Simulation summary

Within DFT (r2SCAN), Nb4O15Sr3Ti (Pc) is found to have an effective mass of holes in the a direction of 1.3 m0.